{"compound": "rutile stannic oxide", "system": "point defect Cl_O, in the growth regime where the defect forms most readily", "method": "r2SCAN with HSE06 band edges", "remark": "further charges may be stable", "formation energy with Fermi level in mid gap [eV]": 1.38}
{"compound": "h-barium titanium oxide", "system": "point defect V_Ba, 4f (1/3, 2/3, z) with z = 0.1, growth limit where the defect's ΔHf is lowest", "method": "r2SCAN with HSE06 band edges", "remark": "The perfect crystal gains by a distortion that a defect or a carrier set off in another calculation, so it is probably unstable at 0 K, and these numbers are for the undistorted form", "formation energy with Fermi level in mid gap [eV]": 1.46}
{"compound": "chalcopyrite silver aluminum disulfide", "system": "point defect Al_S, in the growth regime where the defect forms most readily", "method": "r2SCAN with HSE06 band edges", "remark": "further charges may be stable", "formation energy with Fermi level in mid gap [eV]": 5.10}
{"compound": "wurtzite aluminum arsenide", "space_group": "P6₃mc, #186", "system": "point defect C_As, in the growth regime where the defect forms most readily", "method": "r2SCAN with HSE06 band edges", "formation energy with Fermi level in mid gap [eV]": 0.90}
{"compound": "olivine-type Ca₂SiSe₄", "system": "point defect Br_Se, 4c site (0.41, 0.25, 0.25), most favorable growth conditions for this defect", "method": "r2SCAN+rVV10 with HSE06 band edges", "formation energy with Fermi level in mid gap [eV]": 1.08}